Within r2SCAN, Li2NbVS4 (space group P-6m2, no. 187) is found to have a cell volume of 122.2 Å³ and a number of atoms in the cell of 8.
Within LAK, Sr2ZrTiO6 (space group Fm-3m, no. 225) is found to have a cell volume of 534.2 Å³ and a number of formula units Z of 4.
C8O4Se2 (space group Pnnm) was studied in HSE06+D3 (remark: doubtful: it relaxed to a cell whose proportions differ from the given one's by over 8%), where its cell volume equals 442.9 Å³ and its number of atoms in the cell equals 28.
Lu3Au3Bi2Sb2 (space group I2_13, no. 199) was studied in r2SCAN+rVV10, where its cell volume equals 955.2 Å³ and its number of atoms in the cell equals 40.
Within r2SCAN, La3Pt3Bi4 (space group I-43d) is found to have a cell volume (40 atoms) of 1070 Å³ and a volume per atom of 26.75 Å³.
Within r2SCAN+rVV10, Li2SnS3 (space group C2/m) is found to have a cell volume of 431.5 Å³, a number of formula units Z of 4 and a volume per atom of 17.98 Å³.
C54 TiSi2 (space group Fddd) was studied in LAK, where its cell volume (24 atoms) equals 338.6 Å³.
Within r2SCAN, LiPSe2 (space group Cc) is found to have a cell volume of 349.3 Å³ and a number of atoms in the cell of 16.
ordered Ge0.75Sn0.25 (space group P-4m2, no. 115) was studied in r2SCAN, where its cell volume (4 atoms) equals 103.1 Å³ and its volume per atom equals 25.78 Å³.
Within PBEsol, TiRuAgCu (space group I-4m2, no. 119) is found to have a cell volume (8 atoms) of 111.6 Å³.
Within PBEsol, TaIr (space group Pmma) is found to have a cell volume (12 atoms) of 187.4 Å³ and a volume per atom of 15.62 Å³.
Within r2SCAN, Ca2GaGeN (space group P2_1/m, no. 11) is found to have a cell volume of 201.4 Å³ and a number of formula units Z of 2.